Calculated properties

| Crystal | Symmetry | Theory | Computed bandgap energy [eV] |
|---|---|---|---|
| Cd3Mn2Te5 | I-4m2 | HSE06 | 2.3 |